* Sr5AgO6 in C2/m, No. 12: r²SCAN AFM ordering temperature (TN) 1.9 K, mean-field critical temperature 3.0 K, Weiss temperature θW -0.78 K, magnon bandwidth 1.8 meV, maximum spin-wave velocity 1.1 km/s, lowest spin-wave speed c_min 0.16 km/s
* Na3FeO3 in P2_1/c, No. 14: r²SCAN mean Fe spin moment together with the spin it induces in its surroundings 4.78 Bohr magnetons
* BaAuZnSn2 in I-4m2, 119Sn Mössbauer spectrum: r²SCAN isomer shift (IS) at the Sn site relative to CaSnO3 or SnO2 1.97 mm/s, quadrupolar splitting for Sn -0.65 mm/s, principal component of the electric field gradient at the tin site 7.73 ×10²¹ V/m², Sn quadrupolar asymmetry parameter ηQ 0.32
* Ba6SrZr(BO3)6 in R-3, No. 148, Ba-site La: DD-RSH-CAM (+/0) CTL above the VBM 6.35 eV, (+/0) CTL below the CBM 1.61 eV